Calculated properties

monoclinic Li4Si2Se5S (Cm) / DFT-LDA / unit cell volume (24 atoms) 511.9 Å³ / volume per atom 21.33 Å³